DFT results

When MnVO4 [No. 74] is calculated with r2SCAN+U, the heat capacity at constant volume (50 K) is 10.2 J/(mol K), the heat capacity at constant volume (100 K) is 37.8 J/(mol K), the heat capacity at constant volume (200 K) is 82.2 J/(mol K), the heat capacity at constant volume (298 K) is 108.0 J/(mol K), the heat capacity at constant volume (600 K) is 135.6 J/(mol K) and the heat capacity at constant volume (1000 K) is 144.6 J/(mol K).
When Rb5CuO2Te [P4/mmm] is calculated with r2SCAN+rVV10, the heat capacity at constant volume (50 K) is 119.7 J/(mol K), the heat capacity at constant volume (100 K) is 170.1 J/(mol K), the heat capacity at constant volume (200 K) is 199.8 J/(mol K), the heat capacity at constant volume (298 K) is 210.6 J/(mol K), the heat capacity at constant volume (600 K) is 220.5 J/(mol K) and the heat capacity at constant volume (1000 K) is 223.2 J/(mol K).